{"compound": "tetragonal tantalum tetratelluride (100)/B32 LiGa(100) interface", "method": "r2SCAN+rVV10", "work of separation [J/m^2]": 1.10, "shortest distance across the interface [Å]": 2.62, "ΔΦ (TaTe4 relative to LiGa) [eV]": 0.97}
{"compound": "cubic lanthanum antimonide (100)/orthorhombic calcium orthostannate (101) interface", "method": "r2SCAN+rVV10", "remark": "this method failed a lab check: work of separation", "work of separation [J/m^2]": 0.87}
{"compound": "AgMg(110) on a divanadium carbide (111) substrate", "method": "r2SCAN+rVV10", "work of separation [J/m^2]": 2.38, "effective work of adhesion min(W_sep, 2γ_metal) [J/m^2]": 2.18, "contact angle [degrees]": 0, "equilibrium interface separation deq [Å]": 1.63}
{"compound": "bct indium(101)/trigonal tantalum hemicarbide (01-11) interface", "method": "r2SCAN+rVV10", "work of separation [J/m^2]": 2.25, "shortest distance across the interface [Å]": 2.44, "ΔΦ (In relative to Ta2C) [eV]": -0.658}
{"compound": "tetragonal SrNb4O6(001)/body-centered cubic tungsten(100) interface", "method": "r2SCAN+rVV10", "work of separation [J/m^2]": 2.55, "shortest distance across the interface [Å]": 2.10, "ΔΦ (SrNb4O6 relative to W) [eV]": -1.31}
{"compound": "rhodium(001) on a rutile-type titanium dioxide (101) substrate", "method": "r2SCAN+rVV10", "remark": "this method failed a lab check: a work of adhesion's change between two substrates", "work of separation [J/m^2]": 1.97, "effective work of adhesion min(W_sep, 2γ_metal) [J/m^2]": 1.97, "contact angle [degrees]": 111}
{"compound": "monoclinic Lu2WO6(001)/rhombohedral antimony triiodide (01-12) interface", "method": "r2SCAN+rVV10", "work of separation [J/m^2]": 0.75, "shortest distance across the interface [Å]": 2.01, "dipole potential step across the interface [eV]": -0.82}
{"compound": "cubic cesium bromide (110)/rhombohedral perovskite cesium germanium iodide (11-20) interface", "method": "r2SCAN+rVV10", "work of separation [J/m^2]": 0.125, "shortest distance across the interface [Å]": 3.91, "dipole potential step across the interface [eV]": 0.0195}
{"compound": "F-43m BeSe(100) on Pnma P2O5(100)", "method": "r2SCAN+rVV10", "work of separation [J/m^2]": 0.31, "shortest distance across the interface [Å]": 1.69, "dipole potential step across the interface [eV]": 1.64}
{"compound": "P21/c HfO2(11-1) on P2/c YTaO4(11-1)", "method": "r2SCAN+rVV10", "work of separation [J/m^2]": 2.38, "shortest distance across the interface [Å]": 1.91, "dipole potential step across the interface [eV]": 0.18}
{"compound": "hexagonal gallium nitride (10-10)/tetragonal Ba4As2O(001) interface", "method": "r2SCAN+rVV10", "work of separation [J/m^2]": 1.70, "shortest distance across the interface [Å]": 2.46, "dipole potential step across the interface [eV]": 2.27}
{"compound": "Fm-3m KCl(100) on R-3c Al2O3(01-12)", "method": "r2SCAN+rVV10", "work of separation [J/m^2]": 0.422, "shortest distance across the interface [Å]": 2.47, "dipole potential step across the interface [eV]": -1.59}